DFT results

r2SCAN+rVV10 shifted to the HSE06 gap run on Rb2MgI2Cl2 [I4/mmm] finished: n_∞ = 1.79, ε_inf = 3.19, n at 589 nm = 1.82, long-wavelength Δn = 0.041, double refraction for 589 nm light = 0.049, Abbe number (ν_d) = 32
r2SCAN meta-GGA run on Li2IrPtCd2In2 [No. 115] finished: ratio of absorption cross-section to particle volume for a small sphere suspended in water at wavelengths of 400 to 700 nm = 29 μm²/μm³, ratio of absorption cross-section to particle volume for a small sphere suspended in water at wavelengths of 700 to 1350 nm = 3.3 μm²/μm³
r2SCAN meta-GGA run on ordered LaCuSn0.5Ge0.5 [No. 187] finished: unscreened plasma energy of the conduction electrons = 2.02 eV, lowest bare plasma energy over all polarisations = 0.82 eV, lowest volume plasmon energy E_p = 13.05 eV, percentage of solar radiation absorbed by an opaque slab = 51 %, fraction of daylight transmitted by a 10-nm-thick film = 34 %, width of the hyperbolic region = 0.00 eV
r2SCAN meta-GGA run on CeMg3 [No. 225] finished: unscreened plasma energy of the conduction electrons = 3.44 eV, lowest volume plasmon energy E_p = 11.04 eV, negative of the ratio of the real to the imaginary part of the permittivity at 633 nm = 0.22, percentage of solar radiation absorbed by an opaque slab = 43 %, fraction of daylight transmitted by a 10-nm-thick film = 24 %, interband ε_2 averaged over 800–2500 nm = 27
r2SCAN meta-GGA run on Ni2Ir [No. 71] finished: unscreened plasma energy of the conduction electrons = 5.49 eV, lowest bare plasma energy over all polarisations = 4.59 eV, negative of the ratio of the real to the imaginary part of the permittivity at 633 nm = 0.51, percentage of solar radiation absorbed by an opaque slab = 28 %, fraction of daylight transmitted by a 10-nm-thick film = 14 %, interband ε_2 averaged over 800–2500 nm = 70
r2SCAN meta-GGA run on Mg2NbPt9 [P4/mmm] finished: color coordinate L* = 85, CIELAB a* = -1, yellowness (b*) = 3, metric chroma C*_ab = 3
r2SCAN meta-GGA run on FeHf8Te6 [No. 59] finished: B_0 = 66 GPa
r2SCAN with spin–orbit coupling run on KNaB12H12 [P1] finished: energy separation of the spin-split valence bands = 0.00 meV, SOC-induced conduction-band spin splitting = 0.00 meV
r2SCAN meta-GGA run on NaLaCu2F8 [No. 97] finished: valence-band separation E_v1 − E_v2 within the VBM spin channel = 0.00 eV
r2SCAN meta-GGA run on CsCu5Se3 [No. 51] finished: pressure coefficient of the band gap dE_g/dP = -9.3 meV/GPa, calculated ∂E_g/∂(ln V) = 0.31 eV, calculated volume deformation potential of the minimum direct band gap = -0.02 eV, bulk modulus of elasticity = 33.2 GPa
r2SCAN meta-GGA run on AgAuSc2O4 [P2/m], temperature: 300, carriers: holes, doping: 19 finished: deformation potential constant for holes = 2.6 eV, electronic dielectric constant supplied to AMSET = 5.9
r2SCAN meta-GGA run on Rb3PmF6 [No. 14] finished: electron effective mass m_n* (density of states) = 0.54 m0, effective density of states at the conduction band edge at 300 K = 9.9e+18 cm^-3, energy separation to the next conduction band = 1.51 eV, hole effective mass m_p* = 19 m0, hole density-of-states effective mass = 37 m0, valence-band effective DOS at 300 K = 5.6e+21 cm^-3
r2SCAN+rVV10 run on C16H26Cl2N2O16 [No. 2] finished: m_h at 3° to [100] = 2.2 m0, hole effective mass at 15° from the normal to the ac plane = 34 m0
PBE0 run on monoclinic ZrO2 [P21/c], Hf on Zr's site next to Nb on Zr's site finished: complex binding energy (isolated defects minus complex) for Hf_Zr⁰ + Nb_Zr¹⁺ ⇌ (Hf_Zr-Nb_Zr)¹⁺ = 0.01 eV, complex binding energy (isolated defects minus complex) for Hf_Zr⁰ + Nb_Zr⁰ ⇌ (Hf_Zr-Nb_Zr)⁰ = 0.00 eV, complex binding energy (isolated defects minus complex) for Hf_Zr⁰ + Nb_Zr¹⁻ ⇌ (Hf_Zr-Nb_Zr)¹⁻ = 0.01 eV
r2SCAN meta-GGA run on Sc4RhZn2In [R-3m] finished: V_zz(Rh) = 5.86 ×10²¹ V/m², η_Q(Rh) = 0.00, V_zz(Zn) = 0.72 ×10²¹ V/m², η_Q(Zn) = 0.00, size of the Zn NMR quadrupolar coupling C_Q = 2.13 MHz, highest NQR transition frequency for Zn = 0.639 MHz
r2SCAN meta-GGA run on VMnSi4 [No. 12] finished: first-neighbor distance r(Si–Si) = 2.46 Å, d_NN(Mn–Si) = 2.48 Å, d_NN(V–Si) = 2.51 Å
r2SCAN meta-GGA run on ScHfN2(100) surface [No. 141] finished: work function φ = 1.8 eV
r2SCAN+rVV10 run on Cu3Sn(001)/BeTe(100) interface finished: shortest nearest-neighbour distance across the interface = 2.20 Å, interface dipole potential = -0.65 eV
r2SCAN meta-GGA run on Cu5Au2Si [No. 139] finished: B_0 = 160 GPa
r2SCAN0 run on Pb2Nb2O3(SeO3)4 [No. 15] finished: formation energy from the elements = -1.6 eV per atom
r2SCAN with HSE06 band edges run on LaSbO4 [No. 14], N at the O position, crystallographic site 4e, x/a = 0.26, y/b = 0.56, z/c = 0.47 finished: ZPL of the conduction-band-to-defect transition (initial charge state 0) = 2.88 eV, lattice reorganization energy λ (e⁻ capture, initial q = 0) = 1.21 eV, ⟨ħω⟩ (e⁻ capture, initial q = 0) = 53 meV, Huang–Rhys factor S (lower bound, electron capture, q = 0) = 22.7, classical barrier for nonradiative electron capture in the 0 charge state = 0.57 eV, emission peak energy for radiative electron capture in charge state 0 = 1.67 eV
r2SCAN meta-GGA run on KMoO2(AsO4) [No. 62], calculated at 300 K finished: force from third-order IFCs as % of that from second-order IFCs at classical thermal displacements = 15, four-phonon scattering as a percentage of all scattering of heat-carrying phonons = 23, wave-like tunneling share of κ_L in percent = 30
r2SCAN+rVV10 run on Au(001)/OsO2(110) finished: work of separation (WoS) = 1.48 J m-2, work of adhesion W_ad (at most 2γ_metal) = 1.48 J m-2, wetting angle = 86 deg, equilibrium interfacial distance d_0 = 1.66 Å
r2SCAN meta-GGA run on LaNiGe2 [No. 65] finished: unscreened plasma energy of the conduction electrons = 3.87 eV, lowest bare plasma energy over all polarisations = 2.16 eV, lowest volume plasmon energy E_p = 14.83 eV, negative of the ratio of the real to the imaginary part of the permittivity at 633 nm = 0.05, percentage of solar radiation absorbed by an opaque slab = 45 %, fraction of daylight transmitted by a 10-nm-thick film = 29 %